Simulation summary

According to DFT (r2SCAN), RhIn on top of Ga2AsP(001) has an interface energy of 0.88 J/m².